With r2SCAN, we obtain for Lu₃Ni₂Ge₃ in Cmcm a reflectance at a wavelength of 450 nm of 43 %, a reflectance at a wavelength of 550 nm of 44 %, a reflectance at a wavelength of 633 nm of 49 % and a reflectance at a wavelength of 650 nm of 49 %.

With r2SCAN, we obtain for Ba₂Zn₄Sn₃Ge in P4̄m2 a reflectance at a wavelength of 450 nm of 56 %, a reflectance at a wavelength of 550 nm of 55 %, a reflectance at a wavelength of 633 nm of 51 % and a reflectance at a wavelength of 650 nm of 51 %.

Calculations on Y₆GeP₂S₃ in C2/m with r2SCAN yield a reflectance at a wavelength of 450 nm of 26 %, a reflectance at a wavelength of 550 nm of 26 %, a reflectance at a wavelength of 633 nm of 27 % and a reflectance at a wavelength of 650 nm of 27 %.

With r2SCAN, we obtain for Ag₅In in C2/m a reflectance at a wavelength of 450 nm of 66 %, a reflectance at a wavelength of 550 nm of 74 %, a reflectance at a wavelength of 633 nm of 86 % and a reflectance at a wavelength of 650 nm of 87 %.

With r2SCAN+rVV10, we obtain for La6As2PSe3 in C2/m a reflectance at a wavelength of 450 nm of 28 %, a reflectance at a wavelength of 550 nm of 24 %, a reflectance at a wavelength of 633 nm of 16 % and a reflectance at a wavelength of 650 nm of 14 %.

With r2SCAN, we obtain for Ti4PdZn in P4/mmm a reflectance at a wavelength of 450 nm of 54 %, a reflectance at a wavelength of 550 nm of 61 %, a reflectance at a wavelength of 633 nm of 59 % and a reflectance at a wavelength of 650 nm of 59 %.

With r2SCAN, we obtain for Y₄Au₃Si in Pmm2 a reflectance at a wavelength of 450 nm of 45 %, a reflectance at a wavelength of 550 nm of 49 %, a reflectance at a wavelength of 633 nm of 55 % and a reflectance at a wavelength of 650 nm of 56 %.

With r2SCAN, we obtain for MgRuP in Pnma a reflectance at a wavelength of 450 nm of 44 %, a reflectance at a wavelength of 550 nm of 42 %, a reflectance at a wavelength of 633 nm of 45 % and a reflectance at a wavelength of 650 nm of 45 %.

Calculations on Hf₄Ru₃Cu in Pmmm with r2SCAN yield a reflectance at a wavelength of 450 nm of 43 %, a reflectance at a wavelength of 550 nm of 52 %, a reflectance at a wavelength of 633 nm of 56 % and a reflectance at a wavelength of 650 nm of 56 %.

Calculations on La₂Co₃Sn in R3̄m with r2SCAN yield a reflectance at a wavelength of 450 nm of 55 %, a reflectance at a wavelength of 550 nm of 52 %, a reflectance at a wavelength of 633 nm of 50 % and a reflectance at a wavelength of 650 nm of 50 %.

Calculations on SrAu₄Sn₆ in I4̄2m with r2SCAN yield a reflectance at a wavelength of 450 nm of 65 %, a reflectance at a wavelength of 550 nm of 66 %, a reflectance at a wavelength of 633 nm of 68 % and a reflectance at a wavelength of 650 nm of 68 %.

Calculations on Sr₂NiPt₃Si₄ in P4̄m2 with r2SCAN yield a reflectance at a wavelength of 450 nm of 45 %, a reflectance at a wavelength of 550 nm of 60 %, a reflectance at a wavelength of 633 nm of 62 % and a reflectance at a wavelength of 650 nm of 63 %.

Calculations on gold monosulfide (AuS) in C2/c with r2SCAN yield a reflectance at a wavelength of 450 nm of 42 %, a reflectance at a wavelength of 550 nm of 43 %, a reflectance at a wavelength of 633 nm of 48 % and a reflectance at a wavelength of 650 nm of 49 %.

Calculations on CaZnBi₂ in I4/mmm with r2SCAN+rVV10 yield a reflectance at a wavelength of 450 nm of 62 %, a reflectance at a wavelength of 550 nm of 47 %, a reflectance at a wavelength of 633 nm of 43 % and a reflectance at a wavelength of 650 nm of 42 %.

Calculations on La₂CuGa₃ in Pmm2 with r2SCAN yield a reflectance at a wavelength of 450 nm of 44 %, a reflectance at a wavelength of 550 nm of 41 %, a reflectance at a wavelength of 633 nm of 42 % and a reflectance at a wavelength of 650 nm of 42 %.

Calculations on MoFe4Cu in F-43m with r2SCAN yield a reflectance at a wavelength of 450 nm of 59 %, a reflectance at a wavelength of 550 nm of 56 %, a reflectance at a wavelength of 633 nm of 58 % and a reflectance at a wavelength of 650 nm of 58 %.

With r2SCAN+rVV10, we obtain for Mg₅InBi₄ in C2/m a reflectance at a wavelength of 450 nm of 54 %, a reflectance at a wavelength of 550 nm of 54 %, a reflectance at a wavelength of 633 nm of 53 % and a reflectance at a wavelength of 650 nm of 52 %.

With r2SCAN, we obtain for YRu2Ge3 in Cmcm a reflectance at a wavelength of 450 nm of 45 %, a reflectance at a wavelength of 550 nm of 45 %, a reflectance at a wavelength of 633 nm of 46 % and a reflectance at a wavelength of 650 nm of 47 %.

Calculations on Zr5PdIn4 in P4/mmm with r2SCAN yield a reflectance at a wavelength of 450 nm of 45 %, a reflectance at a wavelength of 550 nm of 48 %, a reflectance at a wavelength of 633 nm of 48 % and a reflectance at a wavelength of 650 nm of 48 %.

With r2SCAN, we obtain for nickel monophosphide (NiP) in Pbca a reflectance at a wavelength of 450 nm of 49 %, a reflectance at a wavelength of 550 nm of 51 %, a reflectance at a wavelength of 633 nm of 54 % and a reflectance at a wavelength of 650 nm of 54 %.

With r2SCAN, we obtain for Ba₂AuZn₂ in C2/m a reflectance at a wavelength of 450 nm of 46 %, a reflectance at a wavelength of 550 nm of 59 %, a reflectance at a wavelength of 633 nm of 68 % and a reflectance at a wavelength of 650 nm of 68 %.

With r2SCAN, we obtain for Mg₃AgZn in Cmcm a reflectance at a wavelength of 450 nm of 83 %, a reflectance at a wavelength of 550 nm of 82 %, a reflectance at a wavelength of 633 nm of 85 % and a reflectance at a wavelength of 650 nm of 85 %.

With r2SCAN, we obtain for Ba₂Cu₁₂Zn₅ in R3̄m a reflectance at a wavelength of 450 nm of 59 %, a reflectance at a wavelength of 550 nm of 69 %, a reflectance at a wavelength of 633 nm of 76 % and a reflectance at a wavelength of 650 nm of 77 %.

With r2SCAN, we obtain for BaCaAuSi₃ in Fmmm a reflectance at a wavelength of 450 nm of 43 %, a reflectance at a wavelength of 550 nm of 44 %, a reflectance at a wavelength of 633 nm of 40 % and a reflectance at a wavelength of 650 nm of 40 %.